With r2SCAN+rVV10 with HSE06 band edges, we obtain for a hexagonal NbN(10-10) contact on rutile-type CoF2(110) (remark: this method failed a lab check: a barrier's change between two metals on one substrate) an n-type barrier height of 3.40 eV and a p-type barrier height of 1.57 eV. With DFT-HSE06, we obtain for Y4P3Bi (Pm-3m) (at 2 GPa) an average volume per atom of 24 Å3/atom. With r2SCAN shifted to the HSE06 gap, we obtain for K2SeCl2F4 (No. 139) a computed E_onset − E_g of 0.14 eV, a photon energy at which the direct absorption coefficient reaches 10 μm⁻¹ of 3.74 eV, a linear absorption coefficient (direct transitions, 589 nm) of 0.00 per μm and a maximum theoretical PV efficiency for a 0.5-micrometer-thick absorber (direct absorption only) of 0.4 %. Calculations on the (010) surface of MnVSbO6 (Pbcn) (ending in 2 O over Mn, from the bulk band edges) with r2SCAN+U yield a surface EA of 4.5 eV. Calculations on MoRh2 (No. 63) with DFT-PBEsol yield a Debye temperature derived from elastic moduli of 498.1 K. With HSE06 + spin-orbit coupling, we obtain for electrons in KY(BH4)4 (Cmcm) a thermopower S with 1e+18 carriers/cm³ at 900 K of -715 μV/K, a thermopower S with 1e+19 carriers/cm³ at 900 K of -517 μV/K, a thermopower S with 1e+20 carriers/cm³ at 900 K of -320 μV/K and a thermopower S with 1e+21 carriers/cm³ at 900 K of -131 μV/K. Calculations on CuSnF6 (No. 15) with DFT-HSE06 yield a computed E_g of 4.4 eV. With r2SCAN, with faces that a learned potential relaxed and DFT didn't, we obtain for Ba5V5O14 (P-3m1) an energy of formation of a 5 nm nanocrystal based on surface slabs optimised with an ML potential instead of DFT of -2.858 eV per atom.